r2SCAN+rVV10 gives MgGa2GeN4 (I-4, No. 82) a cell volume of 184.5 Å³ and a number of atoms in the cell of 16.

r2SCAN meta-GGA predicts that potassium tetrafluoroscandate (P4/mmm, No. 123) has a conventional cell volume of 106.6 Å³ and a number of formula units Z of 1.